DFT results

1. A15 Mo: r²SCAN spectral reflectance R(λ) at 450 nm 64 %, spectral reflectance R(λ) at 550 nm 67 %, spectral reflectance R(λ) at 633 nm 70 %, spectral reflectance R(λ) at 650 nm 70 %
2. LiSbS2 [R-3]: r2SCAN+rVV10 net spin moment 0.00 μ_B/atom